Computed values

## Ni16Si15CO48 in P1
r²SCAN+U results
unit cell volume: 847.2 Å³
number of formula units Z: 1
volume per atom: 10.59 Å³

## tetragonal MgSnPbSe3 in I4mm
BEEF-vdW results
cell volume: 331.9 Å³
number of formula units Z: 2

## MgYCu2Ga2 in P-3m1
vdW-DF3-opt2 results
cell volume V (Z = 1): 102.9 Å³

## tetragonal ordered Ba0.5Sr0.5TiO3 in P4/mmm
PBEsol results
remark: doubtful: the cells may differ in a second way, such as a distortion that only some of them made, so their differences needn't come from the stated change
unit-cell volume (10 atoms): 122.4 Å³

## AlCuF6 in R-3
PBEsol results
unit cell volume (hexagonal axes): 260.2 Å³
number of atoms in the cell: 24

## alpha-lithium metaaluminate
rigid-ion Morse (force field) results
unit-cell volume (hexagonal axes): 95.33 Å³
number of formula units Z: 3

## orthorhombic VTi3C3 in Cmcm
PBEsol results
cell volume: 304.4 Å³
number of atoms in the cell: 28

## orthorhombic CaLi2B3 in Cmcm
rev-vdW-DF2 results
conventional cell volume: 307.2 Å³
number of formula units Z: 4

## cubic MnCo3Te4 in P-43m
r2SCAN results
volume of the conventional unit cell (Z = 1): 209.8 Å³
volume per atom: 26.22 Å³

## tetragonal Al2ZnSiN4 in I-42m
PET-MAD-S 1.6 (machine-learned potential) results
unit cell volume (Z = 2): 165.3 Å³

## triclinic Ti8O11 in P1
r²SCAN+U results
unit cell volume (19 atoms): 207.9 Å³

## NiAs-type CuSn
PBEsol results
unit cell volume: 73.12 Å³
number of atoms in the cell: 4